Calculated properties

compound & symmetry & system & functional & remark & result \\
\hline
Sc$_{2}$NiRh & Fm-3m & - & DFT-r2SCAN & - & N_3d(E$_{F}$) of Sc in states/(eV·Sc atom) 0.43; N_3d(E$_{F}$) of Ni in states/(eV·Ni atom) 0.57; N_4d(E$_{F}$) of Rh in states/(eV·Rh atom) 0.42 \\
NaHClF & Pmn21 & - & G0W0+BSE & - & binding energy E$_{bind}$ of the lowest momentum-direct exciton 1.157 eV; E$_{X}$ (lowest bright state) 7.441 eV; real part of the complex refractive index at 589 nm with excitonic effects 1.520 \\
C$_{11}$H$_{7}$NO$_{6}$ & P-1 & - & r2SCAN+rVV10 & - & m$_{e}$* (DOS) 7.9 m₀; electron effective density of states (Nc) at 300 K 5.6e+20 cm⁻³; CB1–CB2 separation 0.10 eV; hole effective mass 4.9 m₀; hole density-of-states effective mass 6.2 m₀; valence-band effective DOS at 300 K 3.9e+20 cm⁻³ \\
CsCaZnF$_{6}$ & C2/m & - & DFT-HSE06 & - & size of the largest magnetic moment inside any zinc atomic sphere 0.30 Bohr magnetons; size of the largest magnetic moment inside any fluorine atomic sphere 0.22 Bohr magnetons \\
Sr$_{4}$Mg$_{6}$F$_{19}$ & I23 & - & DFT-r2SCAN & - & number of electrons in occupied 2p states per F atom 5.8; mean energy of the filled fluorine 2p states measured from the Fermi level -9.85 eV \\
Ta$_{2}$MoN$_{5}$ & C2 & - & DFT-r2SCAN & - & V/N 12.0 Å3/atom \\
Ca$_{3}$PtAl$_{3}$Ge$_{2}$ & P-62m & - & DFT-r2SCAN & - & incompressibility 76 GPa \\
CsAl(SeO$_{4}$)$_{2}$ & P-3 & - & DFT-r2SCAN & - & formation enthalpy -1.51 eV per atom \\
PrScO$_{3}$ (praseodymium scandium oxide) & Pnma & - & BEEF-vdW & - & formation enthalpy -3.51 eV per atom \\
P41212 TeO2(100) on Fm-3m Cu(111) & - & - & r2SCAN+rVV10 & an idealized interface; this method failed its lab check & inverse interface capacitance 1/C$_{i}$ (ions frozen) -1.0 m²/F; ΔEOT in the optical (ion-clamped) limit -0.3 angstrom \\
MgIn$_{4}$Ga$_{4}$ & I4/mmm & - & DFT-r2SCAN & - & average QTAIM atomic volume of Mg 8.3 Å^3; average QTAIM atomic volume of In 25.6 Å^3; average QTAIM atomic volume of Ga 21.5 Å^3 \\
SrY$_{2}$O$_{4}$ (strontium yttrate) & Cmcm & point defect Y$_\text{i}$, growth conditions giving the lowest defect formation energy & r2SCAN with HSE06 band edges & further charges may be stable & formation energy at the VBM for charge state +3 -6.66 eV \\
ordered Si$_{0.5}$Ge$_{0.5}$ & R3 & point defect Mg$_\text{Si}$ (site 3 of 4), sublattice concentration 1/24 & DFT (LDA) & doubtful: it includes the strain energy of another functional's geometry & substitutional energy 1.63 eV \\
Gd$_{2}$OS$_{2}$ & P2$_{1}$/c & - & DFT-r2SCAN & - & m$_{e}$*[001] 2.0 m₀; electron effective mass along the b axis 4.2 m₀ \\
KLa$_{6}$Hf$_{10}$Se$_{6}$S$_{20}$ & C2/m & (001) facet & DFT-r2SCAN & - & surface energy 0.10 J/m2 \\
Sc$_{4}$CON$_{2}$ & P-3m1 & - & DFT-PBEsol & - & incompressibility 188 GPa \\